PET-MAD-S 1.6 (machine-learned potential) predicts that Cd4Ag [I4/m] has a unit cell volume of 201.3 Å³ and a number of formula units Z of 2.
r²SCAN gives Tl2PtCl5Br [#107] a unit cell volume of 490.4 Å³ and a number of atoms in the cell of 18.
r²SCAN predicts that CdZn3Te3S [#38] has a unit cell volume of 443.2 Å³ and a number of formula units Z of 2.
GGA-PBEsol gives CsAuS3 [#15] a unit cell volume of 558.8 Å³ and a number of formula units Z of 4.
MACE-MPA-0 (machine-learned potential) gives AgInSeSO8 [Cm] a unit cell volume (Z = 2) of 371.1 Å³ and a volume per atom of 15.46 Å³.
r²SCAN gives Mg4PdCu [#97] a unit cell volume (Z = 2) of 219.3 Å³.
rev-vdW-DF2 predicts that Sr2TeBr2 [#166] has a unit cell volume (hexagonal axes) of 557.9 Å³ and a number of atoms in the cell of 15.
r²SCAN gives MoAu5 [#189] a unit cell volume (6 atoms) of 103.2 Å³ and a volume per atom of 17.21 Å³.
GGA-PBE gives Mg3CdF8 [#221] a unit cell volume of 136.0 Å³ and a number of formula units Z of 1.
OFR2 gives Ta2V3Rh [R-3m] a unit cell volume (hexagonal axes) of 266.5 Å³ and a number of atoms in the cell of 18.
SevenNet-0 (machine-learned potential) gives SiC3O8 [#5] a unit cell volume (24 atoms) of 250.2 Å³ and a volume per atom of 10.42 Å³.
GGA-PBEsol gives Pb4CdSnS6 [#164] a unit cell volume (12 atoms) of 291.4 Å³.